Eu4As2O (I4/mmm) by r²SCAN+rVV10 => lattice vibrational entropy at 50 K 56.7 J/(mol K), lattice vibrational entropy at 100 K 135.1 J/(mol K), lattice vibrational entropy at 200 K 238.0 J/(mol K), lattice vibrational entropy at 298 K 303.1 J/(mol K), lattice vibrational entropy at 600 K 422.8 J/(mol K), lattice vibrational entropy at 1000 K 511.0 J/(mol K)
K4Fe2O5 (P21/c) by r²SCAN+U => lattice vibrational entropy at 50 K 25 J/(mol K), lattice vibrational entropy at 100 K 87 J/(mol K), lattice vibrational entropy at 200 K 204 J/(mol K), lattice vibrational entropy at 298 K 290 J/(mol K), lattice vibrational entropy at 600 K 464 J/(mol K), lattice vibrational entropy at 1000 K 601 J/(mol K)
GdNHBr (P63mc) by r²SCAN+rVV10 => lattice vibrational entropy at 50 K 14.0 J/(mol K), lattice vibrational entropy at 100 K 38.0 J/(mol K), lattice vibrational entropy at 200 K 75.2 J/(mol K), lattice vibrational entropy at 298 K 102.8 J/(mol K), lattice vibrational entropy at 600 K 159.6 J/(mol K), lattice vibrational entropy at 1000 K 205.2 J/(mol K)
GaAlSe3 (Cc) by r²SCAN+rVV10 => lattice vibrational entropy at 50 K 22.0 J/(mol K), lattice vibrational entropy at 100 K 60.5 J/(mol K), lattice vibrational entropy at 200 K 123.5 J/(mol K), lattice vibrational entropy at 298 K 167.5 J/(mol K), lattice vibrational entropy at 600 K 250.5 J/(mol K), lattice vibrational entropy at 1000 K 313.5 J/(mol K)
neodymium gold germanide (NdAuGe) (P63mc) by r²SCAN => lattice vibrational entropy at 50 K 22.8 J/(mol K), lattice vibrational entropy at 100 K 57.0 J/(mol K), lattice vibrational entropy at 200 K 102.6 J/(mol K), lattice vibrational entropy at 298 K 131.1 J/(mol K), lattice vibrational entropy at 600 K 182.7 J/(mol K), lattice vibrational entropy at 1000 K 220.8 J/(mol K)
Au2Al (Pnma) by r²SCAN => lattice vibrational entropy at 50 K 25.5 J/(mol K), lattice vibrational entropy at 100 K 57.3 J/(mol K), lattice vibrational entropy at 200 K 101.1 J/(mol K), lattice vibrational entropy at 298 K 129.0 J/(mol K), lattice vibrational entropy at 600 K 180.3 J/(mol K), lattice vibrational entropy at 1000 K 218.1 J/(mol K)
copper indium diselenide (CuInSe2) (P3m1) by r²SCAN+rVV10 => lattice vibrational entropy at 50 K 28.8 J/(mol K), lattice vibrational entropy at 100 K 68.4 J/(mol K), lattice vibrational entropy at 200 K 126.0 J/(mol K), lattice vibrational entropy at 298 K 163.2 J/(mol K), lattice vibrational entropy at 600 K 231.6 J/(mol K), lattice vibrational entropy at 1000 K 282.0 J/(mol K); vs experimental value: CuInSe2 (I-42d): standard entropy 163 J/(mol K) (298 K, EMF)
rhombohedral tin monotelluride (SnTe) by r²SCAN+rVV10 => lattice vibrational entropy at 50 K 21.6 J/(mol K), lattice vibrational entropy at 100 K 49.0 J/(mol K), lattice vibrational entropy at 200 K 81.4 J/(mol K), lattice vibrational entropy at 298 K 101.0 J/(mol K), lattice vibrational entropy at 600 K 135.6 J/(mol K), lattice vibrational entropy at 1000 K 161.0 J/(mol K); vs experimental value: SnTe (Fm-3m): standard entropy 100 J/(mol K) (298.15 K)
NbSbO4 (Pna21) by r²SCAN => lattice vibrational entropy at 50 K 10.8 J/(mol K), lattice vibrational entropy at 100 K 34.8 J/(mol K), lattice vibrational entropy at 200 K 85.2 J/(mol K), lattice vibrational entropy at 298 K 127.2 J/(mol K), lattice vibrational entropy at 600 K 217.8 J/(mol K), lattice vibrational entropy at 1000 K 290.4 J/(mol K)
Gd2O2Te (I4/mmm) by r²SCAN => lattice vibrational entropy at 50 K 21.0 J/(mol K), lattice vibrational entropy at 100 K 57.0 J/(mol K), lattice vibrational entropy at 200 K 113.0 J/(mol K), lattice vibrational entropy at 298 K 153.5 J/(mol K), lattice vibrational entropy at 600 K 234.5 J/(mol K), lattice vibrational entropy at 1000 K 296.5 J/(mol K)
intermetallic NbPt2 (Immm) by r²SCAN => lattice vibrational entropy at 50 K 11.4 J/(mol K), lattice vibrational entropy at 100 K 39.6 J/(mol K), lattice vibrational entropy at 200 K 82.8 J/(mol K), lattice vibrational entropy at 298 K 111.0 J/(mol K), lattice vibrational entropy at 600 K 162.3 J/(mol K), lattice vibrational entropy at 1000 K 200.1 J/(mol K)
magnesium nickel oxide (Mg3Ni5O8) (R-3m) by r²SCAN+U => lattice vibrational entropy at 50 K 5 J/(mol K), lattice vibrational entropy at 100 K 40 J/(mol K), lattice vibrational entropy at 200 K 155 J/(mol K), lattice vibrational entropy at 298 K 267 J/(mol K), lattice vibrational entropy at 600 K 510 J/(mol K), lattice vibrational entropy at 1000 K 706 J/(mol K)
MnHfSb2O8 (Cmmm) by r²SCAN+U => lattice vibrational entropy at 50 K 12 J/(mol K), lattice vibrational entropy at 100 K 49 J/(mol K), lattice vibrational entropy at 200 K 139 J/(mol K), lattice vibrational entropy at 298 K 220 J/(mol K), lattice vibrational entropy at 600 K 397 J/(mol K), lattice vibrational entropy at 1000 K 542 J/(mol K)
rubidium gold telluride (RbAuTe) (Pmma) by r²SCAN+rVV10 => lattice vibrational entropy at 50 K 40.8 J/(mol K), lattice vibrational entropy at 100 K 81.3 J/(mol K), lattice vibrational entropy at 200 K 129.3 J/(mol K), lattice vibrational entropy at 298 K 158.4 J/(mol K), lattice vibrational entropy at 600 K 210.3 J/(mol K), lattice vibrational entropy at 1000 K 248.4 J/(mol K)
NaVS2 (R3m) by r²SCAN => lattice vibrational entropy at 50 K 6.4 J/(mol K), lattice vibrational entropy at 100 K 29.2 J/(mol K), lattice vibrational entropy at 200 K 76.4 J/(mol K), lattice vibrational entropy at 298 K 110.8 J/(mol K), lattice vibrational entropy at 600 K 177.2 J/(mol K), lattice vibrational entropy at 1000 K 227.6 J/(mol K)
Ca4SeS3 (P2/c) by r²SCAN => lattice vibrational entropy at 50 K 13.6 J/(mol K), lattice vibrational entropy at 100 K 64.8 J/(mol K), lattice vibrational entropy at 200 K 165.6 J/(mol K), lattice vibrational entropy at 298 K 236.8 J/(mol K), lattice vibrational entropy at 600 K 371.2 J/(mol K), lattice vibrational entropy at 1000 K 472.0 J/(mol K)